First-principles data

DFT-LDA gives MoSSe in No. 187 a cell volume (Z = 2) of 110.3 Å³.
PET-OMAD-S (machine-learned potential) gives NbIrSn in F-43m a cell volume of 235.1 Å³, a number of atoms in the cell of 12 and a volume per atom of 19.59 Å³.
DFT (PBE) predicts that Li3In in I4/mmm has a cell volume (8 atoms) of 151.9 Å³.
PET-OMat-S (machine-learned potential) gives MoNi2Al3 in No. 123 a cell volume of 78.52 Å³ and a number of atoms in the cell of 6.